* tetragonal RuIr intermetallic (No. 123): GGA-PBE unit cell volume 28.26 Å³, number of formula units Z 1
* tetragonal Zr2AuZn2 intermetallic (No. 127): r2SCAN meta-GGA unit cell volume (Z = 2) 180.3 Å³
* Ag2Ru5 (I4/mmm): HSE06 hybrid DFT unit cell volume 202.2 Å³, number of formula units Z 2
* trigonal TiNb2S6 (titanium niobium sulfide) (No. 164): DFT-LDA conventional cell volume (9 atoms) 157.3 Å³
* w-BAs: MS2 volume of the conventional unit cell 54.37 Å³, number of formula units Z 2, volume per atom 13.59 Å³
* skutterudite IrAs3: GGA-PBE volume of the conventional unit cell 632.3 Å³, number of atoms in the cell 32
* tetragonal InRe3N6 (indium rhenium nitride) (No. 141): r2SCAN meta-GGA cell volume (Z = 4) 902.4 Å³
* monoclinic ZrTaWMo intermetallic (No. 6): PET-OMat-S (machine-learned potential) cell volume 71.26 Å³, number of atoms in the cell 4